{"formula": "CO2", "sg": "Pa-3", "case": "at 0.5 GPa", "xc": "HSE06+D3", "lattice constant a [Å]": 5.577, "calculated density [g/cc]": 1.685, "mean NN distance [Å]": 1.162, "shortest O–X distance (X in the first shell) [Å]": 1.162, "longest O bond length in the first coordination shell [Å]": 1.162, "ΔV/V [%]": -5.422, "observed": "CO2 (pyrite type, Pa-3) at ambient pressure: a = 5.63 Å (solid); CO2 (solid, Pa-3) at ambient pressure: density = 1564 kg/m³ (194.75 K, solid at sublimation point)"}
{"formula": "GeSnSSe3", "sg": "No. 1", "xc": "r2SCAN+rVV10", "lattice constant a [Å]": 3.676, "lattice parameter b [Å]": 6.366, "cell length c [Å]": 7.127, "calculated density [g/cc]": 5.300, "mean NN distance [Å]": 2.545, "average distance from Sn to its 6 nearest neighbors [Å]": 2.661}